Simulation summary

compound	symmetry	system	theory	remark	result
tetragonal La2MoO6	I41/acd, no. 142	Mo-on-La antisite defect	r2SCAN with HSE06 band edges	-	ZPL position for hole capture by a center of charge +2 2.45 eV; relaxation energy for hole capture in charge state +2 1.01 eV; mean phonon energy Eph for capture of a hole by the +2 charge state 72 meV; lower bound on the electron–phonon coupling strength (Huang–Rhys S) for hole capture at defect charge +2 14.0; classical nonradiative hole-trapping barrier (defect charge +2 before capture) 0.52 eV; Eem (radiative h⁺ capture, initial charge +2) 1.45 eV
hexagonal La3AgSiS7	P63, no. 173	S-on-Si antisite defect	r2SCAN with HSE06 band edges	-	ZPL position for hole capture by a center of charge -1 1.67 eV; relaxation energy for hole capture in charge state -1 0.81 eV; mean phonon energy Eph for capture of a hole by the -1 charge state 13 meV; lower bound on the electron–phonon coupling strength (Huang–Rhys S) for hole capture at defect charge -1 60.9; classical nonradiative hole-trapping barrier (defect charge -1 before capture) 0.22 eV; Eem (radiative h⁺ capture, initial charge -1) 0.85 eV
cubic Ag3TaS4	P-43m, no. 215	substitutional Cl on the S site	r2SCAN+rVV10 with HSE06 band edges	-	ZPL energy for electron capture by the 0 charge state 1.39 eV; Franck–Condon relaxation energy on electron trapping by the 0 charge state 1.32 eV
tetragonal SrWO4	P4/nbm, no. 125	substitutional C on the O site	r2SCAN with HSE06 band edges	-	ZPL energy for electron capture by the +1 charge state 2.77 eV; Franck–Condon relaxation energy on electron trapping by the +1 charge state 1.01 eV; mean phonon energy of the q → q − 1 electron-capture transition with q = +1 76 meV; lower limit on the Huang–Rhys factor for electron capture by a center of charge +1 13.3; classical electron capture barrier for charge state +1 0.76 eV; emission peak energy for radiative electron capture in charge state +1 1.75 eV
monoclinic LuY3O6	C2, no. 5	substitutional N on the O site, Wyckoff 4c, x = 0.14, y = 0.38, z = 0.26	r2SCAN with HSE06 band edges	further charges may be stable	ZPL energy for electron capture by the 0 charge state 3.18 eV; Franck–Condon relaxation energy on electron trapping by the 0 charge state 1.10 eV; mean phonon energy of the q → q − 1 electron-capture transition with q = 0 50 meV; lower limit on the Huang–Rhys factor for electron capture by a center of charge 0 22.0; emission peak energy for radiative electron capture in charge state 0 2.08 eV
monoclinic InSb2S4Cl	C2/m, no. 12	Cl-site vacancy	r2SCAN+rVV10 with HSE06 band edges	further charges may be stable	ZPL position for hole capture by a center of charge -1 1.85 eV; relaxation energy for hole capture in charge state -1 0.99 eV; mean phonon energy Eph for capture of a hole by the -1 charge state 17 meV; lower bound on the electron–phonon coupling strength (Huang–Rhys S) for hole capture at defect charge -1 56.6; classical nonradiative hole-trapping barrier (defect charge -1 before capture) 0.19 eV; Eem (radiative h⁺ capture, initial charge -1) 0.87 eV
monoclinic K2ThSeS2	C2/m, no. 12	Th-on-K antisite defect, 2d site at (0, 0.5, 0.5)	r2SCAN+rVV10 with HSE06 band edges	-	ZPL position for hole capture by a center of charge +2 2.43 eV; relaxation energy for hole capture in charge state +2 0.33 eV; mean phonon energy Eph for capture of a hole by the +2 charge state 27 meV; lower bound on the electron–phonon coupling strength (Huang–Rhys S) for hole capture at defect charge +2 12.2; classical nonradiative hole-trapping barrier (defect charge +2 before capture) 3.34 eV; Eem (radiative h⁺ capture, initial charge +2) 2.10 eV
tetragonal ZrO2	-	interstitial Ni	DD-RSH-CAM	further charges may be stable	ZPL position for hole capture by a center of charge +1 5.12 eV; relaxation energy for hole capture in charge state +1 1.50 eV; mean phonon energy Eph for capture of a hole by the +1 charge state 57 meV; lower bound on the electron–phonon coupling strength (Huang–Rhys S) for hole capture at defect charge +1 26.4; classical nonradiative hole-trapping barrier (defect charge +1 before capture) 2.18 eV; Eem (radiative h⁺ capture, initial charge +1) 3.62 eV
Zn4(P2S6)3	C2/m	As on S's site, site 4i at 0.4 0 0.12	r2SCAN+rVV10 with HSE06 band edges	-	ZPL position for hole capture by a center of charge -1 1.80 eV; classical nonradiative hole-trapping barrier (defect charge -1 before capture) 0.18 eV
Bi3In5S12	C2/m	S on In's site, site 2a at 0 0 0	r2SCAN with HSE06 band edges	-	ZPL energy for electron capture by the 0 charge state 1.31 eV; Franck–Condon relaxation energy on electron trapping by the 0 charge state 0.29 eV; mean phonon energy of the q → q − 1 electron-capture transition with q = 0 28 meV; classical electron capture barrier for charge state 0 0.87 eV; emission peak energy for radiative electron capture in charge state 0 1.01 eV; PL band width W(300 K) for electron capture by the 0 state 0.30 eV
Ba2ZnMoO6	Fm-3m	K on Ba's site	r2SCAN with HSE06 band edges	-	ZPL energy for electron capture by the 0 charge state 2.94 eV; Franck–Condon relaxation energy on electron trapping by the 0 charge state 1.20 eV; mean phonon energy of the q → q − 1 electron-capture transition with q = 0 45 meV; lower limit on the Huang–Rhys factor for electron capture by a center of charge 0 26.4; classical electron capture barrier for charge state 0 0.63 eV; emission peak energy for radiative electron capture in charge state 0 1.74 eV
MgO	Fm-3m	interstitial Fe	HSE06	further charges may be stable	ZPL position for hole capture by a center of charge +1 3.45 eV; relaxation energy for hole capture in charge state +1 1.53 eV; mean phonon energy Eph for capture of a hole by the +1 charge state 62 meV; lower bound on the electron–phonon coupling strength (Huang–Rhys S) for hole capture at defect charge +1 24.5; classical nonradiative hole-trapping barrier (defect charge +1 before capture) 0.61 eV; Eem (radiative h⁺ capture, initial charge +1) 1.92 eV